calcium metagermanate perovskite (Pnma), oxygen-site phosphorus (4-fold site), 1 of 24 replaced
functional: r²SCAN+D3(BJ)-ATM
net spin moment of the cell: 1 μB
largest spin moment on one atom: 0.419 μB

stannite Cu₂ZnSiTe₄, zinc-site niobium, 1 of 4 replaced
functional: HSE06
remark: doubtful: the moment doesn't fit the electron count, so bands are partly filled on this k-mesh
net spin moment of the cell: 1.25 μB
largest spin moment on one atom: 1.116 μB

trigonal InSiTe₃ (P-31m), indium-site iron, 1 of 6 replaced
functional: r2SCAN
net spin moment of the cell: 5 μB
largest spin moment on one atom: 3.755 μB

Cs2GeAs2 (Ibam), Se substituting for As, 1 in 12
functional: r2SCAN
net spin moment of the cell: 1 μB
largest spin moment on one atom: 0.178 μB